Simulation summary

At the r²SCAN level, the (101) surface of Y5NiS4 (space group C2/m) (remark: on (101), N next to Y, H to Ni and Y) shows a dissociation barrier of adsorbed NH3 (r2SCAN) of 0.73 eV and a r2SCAN TS energy for NH3 dissociation relative to the gas-phase molecule and clean surface of -0.242 eV.